Simulation summary

* HfMn2Zn3 (space group P4/mmm): DFT (LDA) M_tot per f.u. 0.00 μ_B
* rock-salt YbS (space group Fm3̄m): DFT-HSE06 M_tot per f.u. 0.00 μ_B
* CoRu₂NiSi₄ (space group Pm): DFT-PBEsol M_tot per f.u. 0.15 μ_B
* NaHoS₂ (space group R3̄m): PBEsol+SOC (remark: not the ground state) M_tot per f.u. 3.87 μ_B
* FeVO3 (space group Pna21): DFT-r2SCAN M_tot per f.u. 0.00 μ_B
* dolerophanite (Cu₂O(SO₄)): HSEsol (remark: in its own antiferromagnetic order) M_tot per f.u. 0.00 μ_B
* RbVTe₂ (space group P3̄m1): DFT-PBE M_tot per f.u. 2.0 μ_B
* Nd₃CuAl₅ (space group Pmma): DFT-r2SCAN (remark: 4f moments left out) M_tot per f.u. 0.00 μ_B
* SOF2 (space group Pmn21): r2SCAN+rVV10 M_tot per f.u. 0.00 μ_B
* Y10NiZn3 (space group P63/mmc): DFT-r2SCAN M_tot per f.u. 0.00 μ_B
* KAl11O16(OH)2 (space group R-3m): DFT-r2SCAN M_tot per f.u. 0.00 μ_B
* L12 FePd₃: DFT (LDA) M_tot per f.u. 4.24 μ_B
* Sc₂Co₂SnSi (space group Fmm2): DFT (LDA) M_tot per f.u. 0.00 μ_B
* Hg13Cd2 (space group R-3m): DFT-r2SCAN M_tot per f.u. 0.00 μ_B
* LiHF₂ (space group R3̄m): DFT-r2SCAN M_tot per f.u. 0.00 μ_B
* TiPd₃Zn₂ (space group P4/mmm): DFT-HSE06 M_tot per f.u. 0.85 μ_B
* CsAu₃ (space group R3̄m): DFT-PBEsol M_tot per f.u. 0.00 μ_B
* Co₄Ti₃Al (space group Im3̄m): DFT-PBEsol (remark: another spin order may be lower) M_tot per f.u. 2.04 μ_B
* Rb2F3 (space group Cmc21): DFT-r2SCAN M_tot per f.u. 1.0 μ_B
* Ru₃P (space group I4̄): DFT-r2SCAN M_tot per f.u. 0.00 μ_B
* AgSbSe (space group Pnma): r2SCAN+rVV10 M_tot per f.u. 0.00 μ_B
* rock-salt EuS: rVV10 M_tot per f.u. 6.9 μ_B
* MgNb₂N₄ (space group Pm): DFT-r2SCAN M_tot per f.u. 0.00 μ_B
* Lu6MnSn2 (space group P-62m): DFT-r2SCAN M_tot per f.u. 0.22 μ_B
* MgMn₃Se₃Te (space group P3m1): PBEsol+SOC (remark: not the ground state) M_tot per f.u. 14.89 μ_B
* LiCd₇PdRh₁₅O₃₂ (space group Cm): DFT-r2SCAN M_tot per f.u. 0.00 μ_B
* Sc₃FeC₄ (space group Immm): WC M_tot per f.u. 0.57 μ_B
* Ti₄CoSe₈ (space group C2/m): DFT-r2SCAN M_tot per f.u. 1.43 μ_B
* Zn2SbFe3O8 (space group R-3m): optPBE-vdW (remark: another spin order may be lower) M_tot per f.u. 13.01 μ_B
* DyTaC₂ (space group R3̄m): DFT-r2SCAN (remark: 4f moments left out) M_tot per f.u. 0.00 μ_B
* Mg2Ir2Ge (space group C2/c): DFT-r2SCAN M_tot per f.u. 0.00 μ_B
* GaAlO₂ (space group Ima2): DFT-r2SCAN M_tot per f.u. 0.00 μ_B